chalcopyrite CuS₂Tl by r2SCAN -> volume of the conventional unit cell 356.5 Å³, number of formula units Z 4
orthorhombic Mg₂STe in Pna2₁ by r2SCAN+rVV10 -> volume of the conventional unit cell 437.8 Å³, number of formula units Z 4, volume per atom 27.36 Å³
trigonal Bi₄GeTe₇ in P-3m1 by r2SCAN+rVV10 -> volume of the conventional unit cell 401.7 Å³, number of formula units Z 1
güggenite (Cu₂MgO₃) by HSE06 -> volume of the conventional unit cell (12 atoms) 120.8 Å³
HgZnTe2 in P3m1 by rev-vdW-DF2 -> volume of the conventional unit cell 132.9 Å³, number of atoms in the cell 4
orthorhombic Au₄PdSn₃ in Pmm2 by optPBE-vdW -> volume of the conventional unit cell 182.3 Å³, number of atoms in the cell 8
CdZn2S3 in Imm2 by PBE -> volume of the conventional unit cell (Z = 2) 263.7 Å³, volume per atom 21.98 Å³
tetragonal Br₅Rb₂STa in I4mm by r2SCAN -> volume of the conventional unit cell (Z = 2) 589.3 Å³, volume per atom 32.74 Å³